| formula | symmetry | functional | result |
|---|---|---|---|
| Fe2PdNi2 | P4/mbm | MACE-MPA-0 (machine-learned potential) | unit-cell volume 127.0 Å³; number of atoms in the cell 10; volume per atom 12.70 Å³ |
| ZrNiRhIn | F4̄3m, #216 | r2SCAN | unit cell volume (Z = 4) 261.1 Å³ |
| Ru₄Si₃ | Pnma, #62 | r2SCAN | unit cell volume 355.3 Å³; number of atoms in the cell 28; volume per atom 12.69 Å³ |
| SnGe₃Te₄ | Cm, #8 | PBEsol | cell volume V 438.5 Å³; number of formula units Z 2; volume per atom 27.41 Å³ |
| V4Cr | R-3m | PBEsol | volume of the conventional unit cell (hexagonal axes, Z = 3) 187.8 Å³; volume per atom 12.52 Å³ |
| Hf₅Os₄Co | P4/mmm, #123 | HSE06 | volume of the unit cell 167.8 Å³; number of formula units Z 1; volume per atom 16.78 Å³ |
| InSbSe3 | Cmc21 | r2SCAN+D3(BJ) | unit cell volume (20 atoms) 533.6 Å³; volume per atom 26.68 Å³ |
| ZrHf₃O₈ | Cmmm, #65 | r2SCAN | unit-cell volume (24 atoms) 303.3 Å³; volume per atom 12.64 Å³ |
| Cu₂TiTe₃ | Imm2, #44 | optPBE-vdW | cell volume (Z = 2) 339.1 Å³; volume per atom 28.26 Å³ |
| Ti₂TaGe | Fm3̄m, #225 | MS-B86bl | volume of the unit cell 257.4 Å³; number of formula units Z 4 |
| thorium(IV) nitride | R3̄m, #166 | r2SCAN+rVV10 | volume of the unit cell (hexagonal axes) 353.4 Å³; number of atoms in the cell 21 |
| Zn₂GaO₂N | Cmc2₁, #36 | HSE06 | unit-cell volume (24 atoms) 283.0 Å³; volume per atom 11.79 Å³ |
| Mn₂OSe | R3̄m, #166 | PBEsol | cell volume V (hexagonal axes, 12 atoms) 158.9 Å³ |
| Cs₃TlLa₄Ta₄WO₂₁ | Pm, #6 | PBEsol | unit cell volume 611.0 Å³; number of atoms in the cell 34; volume per atom 17.97 Å³ |
| Ca2YS3 | P-3m1 | PBEsol | cell volume V 128.7 Å³; number of atoms in the cell 6 |
| AgCuBi₂S₂Te₂ | C2, #5 | LDA | unit cell volume 446.2 Å³; number of atoms in the cell 16 |
| PbZrSi₂O₈ | Pmma, #51 | r2SCAN+rVV10 | cell volume 268.6 Å³; number of atoms in the cell 24 |
| Zr₂CN | P3̄m1, #164 | PET-MAD-S 1.6 (machine-learned potential) | volume of the conventional unit cell (4 atoms) 50.15 Å³ |
| beta-gallium oxide | - | r2SCAN | volume of the unit cell (20 atoms) 210.0 Å³ |
| ZrGa₃ | I4/mmm, #139 | PBEsol | conventional cell volume (8 atoms) 134.8 Å³; volume per atom 16.86 Å³ |
| NbMo6Cr | Cmmm | SevenNet-0 (machine-learned potential) | cell volume 252.5 Å³; number of atoms in the cell 16 |
| Ti₃VSi₄ | Pmmm, #47 | PW91 | cell volume V 114.1 Å³; number of formula units Z 1 |
| YAl₂N₃ | P3̄m1, #164 | PBE | conventional cell volume 63.31 Å³; number of formula units Z 1 |
| Mn₄Co₄SbAs₃ | P4̄3m, #215 | r2SCAN | volume of the unit cell 177.6 Å³; number of formula units Z 1 |